First-principles data

tetragonal Cs₂CaNb₂O₇ (I4/mmm) / DFT (r2SCAN) / first-neighbor distance r(Nb–O): 1.85 angstrom / first-neighbor distance r(Ca–O): 2.71 angstrom / first-neighbor distance r(Cs–O): 2.91 angstrom
Ta₂Se/monolayer SnSe / r²SCAN+rVV10 with HSE06 band edges (remark: this method failed a lab check: a barrier's change between two contacts, against spectra) / n-type Schottky barrier height: 0.622 eV / p-type Schottky barrier height: 0.923 eV